| Formula | Space group | Case | Method | Remark | Result |
|---|---|---|---|---|---|
| Ca2Ir4InSi3 | P-4m2 | - | SevenNet-l3i5 (machine-learned potential) | - | softest optical mode frequency at q = 0 (negative if unstable) 39.93 cm-1 |
| InSnSb | P3m1 | - | LDA | - | softest optical mode frequency at q = 0 (negative if unstable) 89.92 cm-1 |
| Na2Al2S3Te | C2 | - | PBEsol | - | softest optical mode frequency at q = 0 (negative if unstable) 69.00 cm-1; ε∞ (isotropic average) 4.660; orientationally averaged refractive index in the long-wavelength limit 2.159 |
| TiPb2S3Se3 | P3m1 | constrained to the TiSn2S3Se3 lattice | r2SCAN+D3(BJ) | - | softest optical mode frequency at q = 0 (negative if unstable) 16.94 cm-1 |
| ThOHBr | R-3m | - | HSE06+D3(BJ) | - | softest optical mode frequency at q = 0 (negative if unstable) 60.83 cm-1 |
| TiTaNbCo | F-43m | - | MACE-MPA-0 (machine-learned potential) | - | softest optical mode frequency at q = 0 (negative if unstable) 150.6 cm-1 |
| TiRuAl2 | F-43m | - | B1WC | - | softest optical mode frequency at q = 0 (negative if unstable) 198.5 cm-1 |
| CsAlSe2 | C2/c | - | r²SCAN | - | softest optical mode frequency at q = 0 (negative if unstable) 30.65 cm-1; ε∞ (isotropic average) 3.630; orientationally averaged refractive index in the long-wavelength limit 1.905 |
| ScNi6P4 | P-6m2 | - | SevenNet-l3i5 (machine-learned potential) | - | softest optical mode frequency at q = 0 (negative if unstable) 60.95 cm-1 |
| TiSn2O6 | P-31m | on the lattice of ZrSn2O6 | r²SCAN | doubtful: two programs disagree under PBEsol | softest optical mode frequency at q = 0 (negative if unstable) -69.02 cm-1 |
| Zr4GaSnC2 | P-6m2 | - | HSE03 | - | softest optical mode frequency at q = 0 (negative if unstable) 70.40 cm-1 |
| L12 zirconium trialuminide | Pm-3m | - | PBEsol | - | softest optical mode frequency at q = 0 (negative if unstable) 215.0 cm-1 |
| MgSc2Fe | P4/mmm | (001)-plane biaxial strain: -1% | PBEsol | - | softest optical mode frequency at q = 0 (negative if unstable) 127.1 cm-1 |
| Al7PAs5Sb | R3m | - | r²SCAN | - | softest optical mode frequency at q = 0 (negative if unstable) 39.54 cm-1; mean κ_lat (T = 300 K) 41.81 W/(m K); lattice thermal conductivity κ⊥ (normal to c) at 300 K 50.57 W/(m K); phonon thermal conductivity along the c-axis at 300 K 24.29 W/(m K); isotopically pure lattice thermal conductivity κ_pure at 300 K, averaged over x, y and z 42.08 W/(m K) |
| CaAgF4 | I4/mcm | - | r²SCAN | - | softest optical mode frequency at q = 0 (negative if unstable) 91.64 cm-1 |
| YAgCuIn | F-43m | - | PET-OMat-S (machine-learned potential) | - | softest optical mode frequency at q = 0 (negative if unstable) 90.38 cm-1 |
| YHTeSe | Pm | - | HSE06+D3 | - | softest optical mode frequency at q = 0 (negative if unstable) 36.31 cm-1 |
| IGZO | R3m | - | PBEsol | - | softest optical mode frequency at q = 0 (negative if unstable) 87.82 cm-1 |
| Lu3As2Bi | P-3m1 | - | r²SCAN | - | softest optical mode frequency at q = 0 (negative if unstable) 70.75 cm-1 |
| Ba2CdIn2O6 | C2/m | - | HISS | - | softest optical mode frequency at q = 0 (negative if unstable) -102.8 cm-1 |
| MgTiGa2 | P4/mmm | uniaxially strained by +0.8% along [001] | PBEsol | - | softest optical mode frequency at q = 0 (negative if unstable) 146.8 cm-1 |
| PbCd3TeSSe2 | Cm | constrained to the PbZn3TeSSe2 lattice | r²SCAN | - | softest optical mode frequency at q = 0 (negative if unstable) 15.20 cm-1; orientationally averaged refractive index in the long-wavelength limit 2.920 |
| GaBrCl2 | P1 | - | rVV10 | - | softest optical mode frequency at q = 0 (negative if unstable) 70.97 cm-1 |
| Ta3Ti2W | Cmmm | - | r²SCAN | - | softest optical mode frequency at q = 0 (negative if unstable) 81.36 cm-1 |
| Li3Ga | Fm-3m | (110)-plane biaxial strain: -3.6% | HSE06 | - | softest optical mode frequency at q = 0 (negative if unstable) 211.7 cm-1 |
| AgCu2SbTe4 | I-42m | (110)-plane biaxial strain: +0.75% | r²SCAN | - | softest optical mode frequency at q = 0 (negative if unstable) 39.03 cm-1 |
| TiZrSb | I4mm | - | PBEsol | - | softest optical mode frequency at q = 0 (negative if unstable) 169.7 cm-1; phonon-limited basal-plane resistivity at 300 K 61.91 uOhm cm; ρph(300 K) along c 30.15 uOhm cm; e-ph coupling constant 0.442; mean free path le of conduction electrons at 300 K 3.320 nm |
| titanium(II) sulfide | P-6m2 | strained +1.5% in shear between [1-100] and [0001] | MACE-MPA-0 (machine-learned potential) | - | softest optical mode frequency at q = 0 (negative if unstable) 276.9 cm-1 |
| Mg3BN3 | P4/mmm | - | PET-MAD-S 1.6 (machine-learned potential) | - | softest optical mode frequency at q = 0 (negative if unstable) 157.4 cm-1; mean κ_lat (T = 300 K) 17.84 W/(m K); lattice thermal conductivity κ⊥ (normal to c) at 300 K 20.48 W/(m K); phonon thermal conductivity along the c-axis at 300 K 12.56 W/(m K); isotopically pure lattice thermal conductivity κ_pure at 300 K, averaged over x, y and z 18.59 W/(m K) |
| SnAu2Sb | Pm | - | SevenNet-0 (machine-learned potential) | - | softest optical mode frequency at q = 0 (negative if unstable) 26.80 cm-1 |
| Ca2PF | Pmmn | +3% biaxial strain in (001), no Poisson relaxation | HSE06 | - | softest optical mode frequency at q = 0 (negative if unstable) 82.61 cm-1 |
| TaVPd10 | C2/m | - | r²SCAN | - | softest optical mode frequency at q = 0 (negative if unstable) 73.46 cm-1 |